Crystal; Symmetry; Theory; Remark; Magnetic moment [μB/formula unit]
Na2Co(SeO4)2·2H2O; P-1, no. 2; r2SCAN+U; -; 0.00
Na2GeIrO6; R3; r2SCAN; -; 0.00
Ag2CuSbSe4; I-4; r2SCAN+rVV10; -; 0.00
Fe4Sn6Y; I-42m, no. 121; BEEF-vdW; -; 7.98
Ta3NbS6; P6322; r2SCAN; -; 0.00
BaCu2Te2; Pnma, no. 62; r2SCANh; -; 0.00
Al8Mn4Zr; I4/mmm, no. 139; r2SCAN; -; 9.65
LaRhSi2; Cmcm; r2SCAN+rVV10; -; 0.00
AlFe7; P4/mmm, no. 123; r2SCAN; -; 17.8
Li3RhIn2; Cmmm; r2SCAN; -; 0.00
GeHf8Se32Te7; C2/m, no. 12; LDA; -; 0.00
CoPt2; P-62m; HISS; "doubtful: the run may have ended in a false, metastable or unconverged electronic or spin state; another spin order may be lower"; 3.00
InTl2; P63/mmc, no. 194; optB86b-vdW; -; 0.00
Nd2NiO4; I4/mmm, no. 139; r2SCAN+rVV10; not the ground state; 8.00
EuGaGe; P-3m1; r2SCAN; -; 0.00
AlCuF6Ni; P321, no. 150; PBE+U; another spin order may be lower; 2.00
SrPd; Cmcm; PBEsol; -; 0.00
B6Hf2LiMg; P-3m1, no. 164; r2SCAN; -; 0.00
In12Mn; Im-3, no. 204; AM05; other calculations of this phase find no net moment; 3.35
LaScSe3; Pnma; r2SCAN; -; 0.00
K2Th2PuTe6; C2/m; r2SCAN+rVV10; -; 6.00
CrLi2O3; Ama2, no. 40; r2SCAN+U; -; 0.00
CrIrRh4; Cmmm, no. 65; r2SCAN; -; 0.95
Co7AuAs16O48; C2/m; HSE06; the magnetic order is undecided; 2.00